When tetragonal SrRh2InSn (P4/nmm) is calculated with r2SCAN, the interband contribution to ε_2 at 0.5 eV is 62, the interband contribution to ε_2 at 0.75 eV is 61, the interband contribution to ε_2 at 1 eV is 32, the interband contribution to ε_2 at 1.25 eV is 27, the interband contribution to ε_2 at 1.5 eV is 21 and the interband contribution to ε_2 at 2 eV is 13.
When trigonal Rh3Zn2Sn (P-3m1) is calculated with r2SCAN, the spectral reflectance R(λ) at 450 nm is 48 %, the spectral reflectance R(λ) at 550 nm is 53 %, the spectral reflectance R(λ) at 633 nm is 51 % and the spectral reflectance R(λ) at 650 nm is 51 %.
When tetragonal ZnF2(110) grown on monoclinic TaON(11-1) is calculated with r2SCAN+rVV10, the separation work is 1.85 J m-2, the shortest distance across the interface is 1.96 angstrom and the interfacial dipole is 0.477 eV.
We ran r2SCAN on orthorhombic ScZr5Al2 (Pbam) and found that its ε′(633 nm) is -3.4 and its imaginary part of the dielectric function at 633 nm is 23.
When tetragonal IrCu2Al (I4/mmm) is calculated with LDA, the E_f is -0.25 eV per atom.
We ran r2SCAN on tetragonal CuMg2GaSe4 (I-42m) and found that its lattice vibrational free energy at 50 K is 31 meV atom⁻¹, its lattice vibrational free energy at 100 K is 27 meV atom⁻¹, its lattice vibrational free energy at 200 K is 7 meV atom⁻¹, its lattice vibrational free energy at 298 K is -24 meV atom⁻¹, its lattice vibrational free energy at 600 K is -161 meV atom⁻¹ and its lattice vibrational free energy at 1000 K is -402 meV atom⁻¹.
When monoclinic FrV2Cl8 (C2/m) is calculated with r2SCAN+U+rVV10, the total DOS at the Fermi energy calculated with SOC is 0.64 per eV per atom.
When monoclinic La2Te4O11 (C2/c) is calculated with HSE06, the calculated E_gap is 4.70 eV.
We ran HSE06 on Dy5V2O12 (P-1) (remark: 4f levels left out) and found that its calculated E_gap is 1.77 eV.
When InTaSe2 (P-6m2) is calculated with r2SCAN, the mean atomic volume is 23.9 Å3/atom.
When orthorhombic NdRhSi2 (Cmcm) is calculated with r2SCAN, the shear modulus of elasticity is 50.7 GPa, the Young's modulus (Y) is 134 GPa, the transverse contraction ratio is 0.32, the mass per unit volume is 6.77 g/cc, the bulk modulus under hydrostatic loading is 126 GPa and the universal elastic anisotropy index is 0.17.
When Nb4MoGe3 (I4/mcm) is calculated with r2SCAN, the spectral reflectance R(λ) at 450 nm is 53 %, the spectral reflectance R(λ) at 550 nm is 55 %, the spectral reflectance R(λ) at 633 nm is 57 % and the spectral reflectance R(λ) at 650 nm is 58 %.